Cu2InGaO4 in P-3m1 by PBEsol, with HSE06's band energies => acoustic phonons' share of the electrons' resistance, to the nearest 5% 5 %, momentum relaxation time of electrons 49 fs, electron mobility from full matrix elements, along the best axis 200 cm²/(V s), size of the Seebeck coefficient with 10¹⁸ electrons per cm³, by that model 340 μV/K, electrons' density-of-states mass on HSE06's bands 0.45 mₑ, electron mobility in the basal plane, where the crystal is tetragonal, trigonal or hexagonal 180 cm²/(V s)
Zn₂Al₂S₅ in P2₁, #4 by PBEsol, with HSE06's band energies => acoustic phonons' share of the electrons' resistance, to the nearest 5% 5 %, momentum relaxation time of electrons 40 fs, electron mobility from full matrix elements, along the best axis 250 cm²/(V s), size of the Seebeck coefficient with 10¹⁸ electrons per cm³, by that model 290 μV/K, electrons' density-of-states mass on HSE06's bands 0.28 mₑ, weighted electron mobility, the mobility times the density-of-states mass to the power 3/2 35 cm²/(V s)
Cu₂InBSe₄ in I4̄, #82 by PBEsol, with HSE06's band energies => acoustic phonons' share of the electrons' resistance, to the nearest 5% 0.00 %, momentum relaxation time of electrons 120 fs, electron mobility from full matrix elements, along the best axis 1400 cm²/(V s), size of the Seebeck coefficient with 10¹⁸ electrons per cm³, by that model 230 μV/K, electrons' density-of-states mass on HSE06's bands 0.14 mₑ, electron mobility in the basal plane, where the crystal is tetragonal, trigonal or hexagonal 1400 cm²/(V s)
AcAlO₃ in Pm3̄m, #221 by PBEsol, with HSE06's band energies => acoustic phonons' share of the electrons' resistance, to the nearest 5% 10 %, momentum relaxation time of electrons 23 fs, electron mobility from full matrix elements, along the best axis 93 cm²/(V s), size of the Seebeck coefficient with 10¹⁸ electrons per cm³, by that model 390 μV/K, electrons' density-of-states mass on HSE06's bands 0.68 mₑ, weighted electron mobility, the mobility times the density-of-states mass to the power 3/2 52 cm²/(V s)